Computed values

Formula & Symmetry & Case & Theory & Highest phonon energy [meV] \\
\hline
ScIr2In & P4/mmm & - & PBEsol with spin–orbit coupling & 36 \\
La5B2N6 & C2/m & - & DFT-r2SCAN & 130 \\
Mo$_{2}$C & R$\bar{3}$m & - & DFT-r2SCAN & 86 \\
rock-salt MgSe & - & n-type conduction & PBEsol on HSE06 bands & 40 \\
Sn$_{2}$ZnY & P4/nmm & - & PBEsol with spin–orbit coupling & 24 \\
half-Heusler RuZrSb & - & - & PBEsol with spin–orbit coupling & 26 \\